First-principles data

| Compound | Space group | System | Theory | Remark | Result |
|---|---|---|---|---|---|
| C18H16S2 | P21/c | at 4.5 GPa | SCC-DFTB+LJ (tight binding) | doubtful | hole mass (harmonic mean over directions) 3.002 m_e |
| Sc2InYN4 | Cmmm | - | TM | - | hole mass (harmonic mean over directions) 0.449 m_e |
| LuBiO₂S | P3m1 | - | DFT-r2SCAN | - | hole mass (harmonic mean over directions) 0.626 m_e |
| Al3In3Ga2P2As6 | Cm | - | DFT-PBEsol | - | hole mass (harmonic mean over directions) 0.147 m_e; energy of mixing from In3GaPAs3 and Al3GaPAs3 in the P3m1 structure 1.118 meV/atom |